Q: What does r²SCAN give for IrAsSe [Pca21]?
A: The r.m.s. amplitude of vibration of selenium parallel to the a axis at 298 K is 0.056 angstrom, the Se rms displacement from equilibrium along b, ⟨u_b²⟩^(1/2), at 298 K is 0.056 angstrom and the square root of the c-axis mean-square displacement (MSD) of Se at 298 K is 0.056 angstrom.

Task: estimate the r²SCAN+rVV10 result for NpCuCsS3 [No. 63].
Answer: r.m.s. amplitude of vibration of neptunium parallel to the a axis at 298 K 0.072 angstrom, Np rms displacement from equilibrium along b, ⟨u_b²⟩^(1/2), at 298 K 0.100 angstrom, square root of the c-axis mean-square displacement (MSD) of Np at 298 K 0.070 angstrom, r.m.s. amplitude of vibration of sulfur parallel to the a axis at 298 K 0.092 angstrom, S rms displacement from equilibrium along b, ⟨u_b²⟩^(1/2), at 298 K 0.104 angstrom and square root of the c-axis mean-square displacement (MSD) of S at 298 K 0.092 angstrom